When In2LiMg2 (I4/mmm, tetragonal) is calculated with r²SCAN, the conventional cell volume is 217.0 Å³, the number of atoms in the cell is 10 and the volume per atom is 21.70 Å³. We ran PET-OMAD-S (machine-learned potential) on Al2In4Sr3 (C2/m, monoclinic) and found that its conventional cell volume (Z = 2) is 505.4 Å³. We ran PBE+U on HgO10P2V2 (Fdd2, orthorhombic) and found that its conventional cell volume is 1392 Å³ and its number of formula units Z is 8. When Hf2Pt9Sn (P4/mmm, tetragonal) is calculated with r²SCAN, the conventional cell volume (12 atoms) is 194.0 Å³. We ran r²SCAN on Ag2Au2PdPtY2 (C222, orthorhombic) and found that its conventional cell volume (16 atoms) is 299.6 Å³ and its volume per atom is 18.73 Å³. We ran PBEsol on SrPb2Te2Se (Immm) and found that its conventional cell volume (Z = 2) is 391.2 Å³. We ran r²SCAN on MoO6W (P4cc, tetragonal) and found that its conventional cell volume is 216.8 Å³ and its number of formula units Z is 2. When Hf3RuC2N2 (R-3m) is calculated with r²SCAN, the conventional cell volume (hexagonal axes, Z = 3) is 272.8 Å³. When VTi2Si3C6 (P3m1) is calculated with r²SCAN+rVV10, the conventional cell volume is 137.1 Å³, the number of atoms in the cell is 12 and the volume per atom is 11.43 Å³. We ran Stillinger-Weber (force field) on CdHg4S2Se3 (Imm2) and found that its conventional cell volume (20 atoms) is 535.9 Å³. When H3LiNO3P (R3, rhombohedral) is calculated with r²SCAN, the conventional cell volume (hexagonal axes, Z = 3) is 271.9 Å³. We ran GFN1-xTB (tight binding) on NbS2 (niobium disulfide) (P63/mmc, hexagonal) (remark: doubtful: it relaxed to a cell whose proportions differ from the given one's by over 8%) and found that its conventional cell volume is 185.5 Å³ and its number of formula units Z is 4. When PtCd2 (Fm-3m) is calculated with PET-OMAD-S (machine-learned potential), the conventional cell volume (Z = 4) is 253.9 Å³. We ran r²SCAN on V2O3 (C2/c) and found that its conventional cell volume (Z = 4) is 198.2 Å³. We ran r²SCAN+rVV10 on F2Mg2O (P-3m1, trigonal) and found that its conventional cell volume (5 atoms) is 51.75 Å³. We ran LDA on B2MoTa (C2, monoclinic) and found that its conventional cell volume is 83.44 Å³ and its number of atoms in the cell is 8. We ran r²SCAN+rVV10 on FrH2I (Pmmn, orthorhombic) and found that its conventional cell volume (Z = 2) is 252.9 Å³. We ran PBEsol on AlAu (Cm, monoclinic) and found that its conventional cell volume (Z = 6) is 196.4 Å³ and its volume per atom is 16.37 Å³. We ran PBEsol on As3P2SbSc4Y2 (Cm, monoclinic) and found that its conventional cell volume (24 atoms) is 512.0 Å³ and its volume per atom is 21.33 Å³. We ran r²SCAN on Sn3Ge8Si (P3m1) and found that its conventional cell volume is 306.2 Å³ and its number of formula units Z is 1. When Be6CdHgTe8 (F-43m) is calculated with MACE-MPA-0 (machine-learned potential), the conventional cell volume is 1666 Å³, the number of formula units Z is 4 and the volume per atom is 26.04 Å³. When AcCu8In7O16 (P2/m, monoclinic) is calculated with HSE06, the conventional cell volume is 459.8 Å³ and the number of formula units Z is 1. We ran r²SCAN+rVV10 on AgPdTe2 (P-3m1) and found that its conventional cell volume is 92.24 Å³ and its number of formula units Z is 1. We ran PET-OMAD-S (machine-learned potential) on ordered Ta0.5Nb0.5C (Cm, monoclinic) and found that its conventional cell volume (24 atoms) is 263.8 Å³ and its volume per atom is 10.99 Å³. When RhTi2W (P4/mmm, tetragonal) is calculated with PET-OMat-S (machine-learned potential), the conventional cell volume is 61.83 Å³, the number of atoms in the cell is 4 and the volume per atom is 15.46 Å³. When NbO6Sr2Ti (Fm-3m, cubic) is calculated with PBEsol, the conventional cell volume is 496.0 Å³ and the number of atoms in the cell is 40. We ran r²SCAN+U on CrFe2LiO8V2 (P43212, tetragonal) and found that its conventional cell volume is 575.1 Å³ and its number of atoms in the cell is 56. When C18H10Cl2O2Se2 (P-1, triclinic) is calculated with HSE06+D3, the conventional cell volume (34 atoms) is 401.7 Å³. When Ba2BiO6U (R-3, rhombohedral) is calculated with r²SCAN, the conventional cell volume (hexagonal axes) is 515.4 Å³ and the number of atoms in the cell is 30. We ran r²SCAN+rVV10 on AgAlRuTi (I-4m2, tetragonal) and found that its conventional cell volume is 119.6 Å³, its number of formula units Z is 2 and its volume per atom is 14.95 Å³. When Zn4In2O7 (P63/mmc) is calculated with r²SCAN, the conventional cell volume (Z = 2) is 328.1 Å³. When F4Sb (C2, monoclinic) is calculated with r²SCAN+D4, the conventional cell volume is 322.4 Å³ and the number of formula units Z is 4.